First-principles data

According to r2SCAN, Au4InSc2Zn (space group R-3m, #166) has an ε_2 at 0.5 eV excluding the intraband (Drude) term of 80, an ε_2 at 0.75 eV excluding the intraband (Drude) term of 43, an ε_2 at 1 eV excluding the intraband (Drude) term of 34, an ε_2 at 1.25 eV excluding the intraband (Drude) term of 24, an ε_2 at 1.5 eV excluding the intraband (Drude) term of 15 and an ε_2 at 2 eV excluding the intraband (Drude) term of 9.8. At the r2SCAN level, Mg2TaNb3N6 (space group C2/m) shows an ε_2 at 3 eV excluding the intraband (Drude) term of 5.7 and an ε_2 at 5 eV excluding the intraband (Drude) term of 4.5. At the r2SCAN level, Rh2SnV (space group I4/mmm, #139) shows an ε_2 at 0.5 eV excluding the intraband (Drude) term of 105, an ε_2 at 0.75 eV excluding the intraband (Drude) term of 50, an ε_2 at 1 eV excluding the intraband (Drude) term of 31, an ε_2 at 1.25 eV excluding the intraband (Drude) term of 26, an ε_2 at 1.5 eV excluding the intraband (Drude) term of 28 and an ε_2 at 2 eV excluding the intraband (Drude) term of 18. According to r2SCAN, Au4Mg2Ni (space group I4/mmm, #139) has an ε_2 at 3 eV excluding the intraband (Drude) term of 7.5 and an ε_2 at 5 eV excluding the intraband (Drude) term of 4.4. According to r2SCAN, LaZn2P2 (space group P-3m1) has an ε_2 at 3 eV excluding the intraband (Drude) term of 14 and an ε_2 at 5 eV excluding the intraband (Drude) term of 14. According to r2SCAN, AgPdTa3 (space group I4mm, #107) has an ε_2 at 0.5 eV excluding the intraband (Drude) term of 78, an ε_2 at 0.75 eV excluding the intraband (Drude) term of 43, an ε_2 at 1 eV excluding the intraband (Drude) term of 31, an ε_2 at 1.25 eV excluding the intraband (Drude) term of 29, an ε_2 at 1.5 eV excluding the intraband (Drude) term of 20 and an ε_2 at 2 eV excluding the intraband (Drude) term of 24. At the r2SCAN level, Mg2PdPt (space group Cmmm, #65) shows an ε_2 at 0.5 eV excluding the intraband (Drude) term of 28, an ε_2 at 0.75 eV excluding the intraband (Drude) term of 31, an ε_2 at 1 eV excluding the intraband (Drude) term of 30, an ε_2 at 1.25 eV excluding the intraband (Drude) term of 23, an ε_2 at 1.5 eV excluding the intraband (Drude) term of 16 and an ε_2 at 2 eV excluding the intraband (Drude) term of 13. According to r2SCAN, AgSnZnZr (space group Pmmm, #47) has an ε_2 at 0.5 eV excluding the intraband (Drude) term of 18, an ε_2 at 0.75 eV excluding the intraband (Drude) term of 19, an ε_2 at 1 eV excluding the intraband (Drude) term of 19, an ε_2 at 1.25 eV excluding the intraband (Drude) term of 17, an ε_2 at 1.5 eV excluding the intraband (Drude) term of 18 and an ε_2 at 2 eV excluding the intraband (Drude) term of 19. According to r2SCAN, NbWMo4 (space group C2/m) has an ε_2 at 3 eV excluding the intraband (Drude) term of 23 and an ε_2 at 5 eV excluding the intraband (Drude) term of 22. At the r2SCAN level, BiHf6Pt (space group Pm-3, #200) shows an ε_2 at 0.5 eV excluding the intraband (Drude) term of 98, an ε_2 at 0.75 eV excluding the intraband (Drude) term of 51, an ε_2 at 1 eV excluding the intraband (Drude) term of 51, an ε_2 at 1.25 eV excluding the intraband (Drude) term of 34, an ε_2 at 1.5 eV excluding the intraband (Drude) term of 37 and an ε_2 at 2 eV excluding the intraband (Drude) term of 28. At the r2SCAN level, CeCoGe3 (space group I4mm) shows an ε_2 at 0.5 eV excluding the intraband (Drude) term of 54, an ε_2 at 0.75 eV excluding the intraband (Drude) term of 39, an ε_2 at 1 eV excluding the intraband (Drude) term of 31, an ε_2 at 1.25 eV excluding the intraband (Drude) term of 31, an ε_2 at 1.5 eV excluding the intraband (Drude) term of 33 and an ε_2 at 2 eV excluding the intraband (Drude) term of 27. According to r2SCAN, La2Pt3AuSb4 (space group P-4m2) has an ε_2 at 3 eV excluding the intraband (Drude) term of 12 and an ε_2 at 5 eV excluding the intraband (Drude) term of 7.3.